PET-MAD-S 1.6+D3(BJ) (machine-learned potential) run on LaFI2, free-standing 2D crystal, 180°-twisted bilayer, I-on-La stacking finished: adhesion energy between the two layers = 0.224 J m-2
optPBE-vdW run on InSb2Te4, free-standing 2D crystal, parallel bilayer, Te-on-Te stacking finished: adhesion energy between the two layers = 0.217 J m-2
r2SCAN+rVV10 run on Ca2In2S5, free-standing 2D crystal, parallel bilayer, S-on-S stacking finished: adhesion energy between the two layers = 0.128 J m-2